Pd$_3$Sn(100) with a NbSe$_2$(0001) overlayer by r²SCAN+rVV10 → work of separation 1.68 J/m², shortest distance across 2.45 Å, contact potential 0.80 eV
Rb$_2$KPuO$_5$ in Immm, No. 71 by r²SCAN shifted to the HSE06 gap → refractive index at long wavelengths 1.91, electronic permittivity 3.64, refractive index at 589 nm 1.99, birefringence at long wavelengths 0.024, birefringence at 589 nm 0.051, Abbe number 13
SrPdP in P6$_3$/mmc, No. 194, neutral Vac$_{\mathrm{P}}$, under phosphorus-rich conditions by r²SCAN → unrelaxed formation energy 2.83 eV, change of net moment 0.0 μB
a-Ta–Hf–Si–O (17.4 at.% Ta, 11 at.% Hf, 2.1 at.% Si and 69.6 at.% O) by r²SCAN+rVV10 (remark: a learned potential made the glass) → density 7.65 g/cm³
Sr$_2$Cu$_4$Ga$_3$Ge in P-4m2, No. 115 by r²SCAN → quadrupole coupling size (Ge) 43.0 MHz, highest NQR line (Ge) 7.17 MHz
cubic perovskite RbPaO$_3$, temperature: 300 by r²SCAN → lattice thermal conductivity along c at 300 K by the Boltzmann equation in r2SCAN 7.98 W/(m K)
HgMg2Zn2SeTe4 in Cm, -1% biaxial strain in the (010) plane by HSE06 → calculated band gap 1.15 eV
CaAgPO$_4$ in Cmcm, No. 63 by r²SCAN → elastic constant (C11) 161 GPa, elastic constant (C12) 54.8 GPa, elastic constant (C13) 70.3 GPa, elastic constant (C22) 195 GPa, elastic constant (C23) 84.7 GPa, elastic constant (C33) 159 GPa